Simulation summary

r2SCAN+rVV10 predicts that the (10-10) Ba5Bi3 surface (space group P63/mcm) (remark: may be polar) has a surface formation energy of 0.6 J m-2.
r2SCAN+rVV10 with HSE06 band edges predicts that a Sn-on-Bi antisite in Bi3InSn2Se8 (space group C2/m) (site 2a at 0 0 0, in the growth that favours it most) (remark: further charges may be stable) has a formation energy in the +1 charge state with the Fermi level at the valence band maximum of 0.10 eV, a formation energy in the 0 charge state with the Fermi level at the valence band maximum of 0.36 eV and a formation energy in the -1 charge state with the Fermi level at the valence band maximum of 0.58 eV.
r²SCAN gives the (110) L12 Fe3Ni surface (space group Pm-3m) a surface formation energy of 2.4 J m-2.
r²SCAN predicts that Ta4Nb5 (space group I4/mmm) (remark: metallic, and in good metals electrons carry most of the heat) has a K/G of 4.03, a speed of longitudinal sound waves of 4.54 km/s, a transverse sound velocity of 1.96 km/s, a v_m of 2.21 km/s, a Debye temperature θ_D of 251 K and a κ_min of 0.68 W/(m·K).
PET-MAD-S 1.6 (machine-learned potential) predicts that NaLuPoTe (space group R3m) (1 + 1 superlattice) has an elastic Debye temperature θ_D of 179.6 K.
HSE06 + spin-orbit coupling predicts that hole transport in Au2SnF8 (space group P-1) (remark: The holes are so heavy that they may hop rather than move in bands, which the calculation assumes) has a S (300 K, doping 1e+18 cm⁻³) of 784 μV/K, a S (300 K, doping 1e+19 cm⁻³) of 585 μV/K, a S (300 K, doping 1e+20 cm⁻³) of 387 μV/K and a S (300 K, doping 1e+21 cm⁻³) of 189 μV/K.
HSE predicts that Zn2OCl2 (space group Fddd) has an electron effective mass of 0.32 m₀.
r²SCAN gives ZrMn4Ga8 (space group I4/mmm) a total magnetic moment per atom of 0.8 Bohr magnetons per atom.
r2SCAN+rVV10 shifted to the HSE06 gap predicts that K4CePu3S8 (space group R-3m) has a calculated blueshift of the absorption onset from the bandgap of 0.00 eV, an absorption threshold for vertical transitions at α = 10 μm⁻¹ of 3.08 eV, a direct absorption coefficient at 589 nm of 0.00 per μm and a limiting efficiency of a 0.5-micrometre-thick solar cell based on the direct absorption spectrum of 12.4 %.
r²SCAN predicts that InAgAs2 (space group P2/m) (remark: doubtful) has a mean Fermi speed of 6.985 10⁵ m/s.
r²SCAN gives Y2GeO5 (yttrium oxyorthogermanate) (space group P21/c) a mean atoms-in-molecules (AIM) basin volume for Y of 12.4 Å3, a mean atoms-in-molecules (AIM) basin volume for Ge of 8.2 Å3 and a mean atoms-in-molecules (AIM) basin volume for O of 14.9 Å3.
r2SCAN+rVV10 predicts that CsK2TlBr6 (space group R3) has a Tl–Br nearest-neighbor distance of 2.77 Å, a K–Br nearest-neighbor distance of 3.18 Å and a Cs–Br nearest-neighbor distance of 3.45 Å.
HSE gives C10H10O5Pb (space group P-1) a calculated band gap of 4.7 eV.
r2SCAN shifted to the HSE06 gap gives Sr2PtO4 (space group Cmce) a refractive index at 589 nm for light polarized along a of 3.20, a refractive index n_b at 589 nm of 2.28 and an index of refraction along c at a wavelength of 589 nm of 3.47.
r²SCAN predicts that Y2Sc2Si2O (space group I4/mmm) has a C11 of 206 GPa, a C12 of 66.6 GPa, a C13 of 48.0 GPa, a C33 of 167 GPa, a C44 of 55.3 GPa and a C66 of 89.2 GPa.
r2SCAN+U gives Ca3MnFe2O8 (space group P21) a formation enthalpy of -2.5 eV/atom.